First-principles data

1. Li4SrAs2 (R-3m, rhombohedral): PET-OMat-S (machine-learned potential) compression modulus 37 GPa
2. rock-salt SnTe (Fm-3m): r²SCAN+rVV10 imaginary part of the interband dielectric function at 0.5 eV 16, imaginary part of the interband dielectric function at 0.75 eV 28, imaginary part of the interband dielectric function at 1 eV 52, imaginary part of the interband dielectric function at 1.25 eV 59, imaginary part of the interband dielectric function at 1.5 eV 68, imaginary part of the interband dielectric function at 2 eV 41
3. calcium zirconate (R-3, rhombohedral): HSE06 calculated minimum direct energy gap 6.56 eV, calculated SOC-corrected band gap 6.53 eV
4. CuV2Se4 (Fd-3m, cubic): r2SCAN real part ε1 of the complex permittivity for 633 nm light 5.9, imaginary part of the relative permittivity at 633 nm 5.5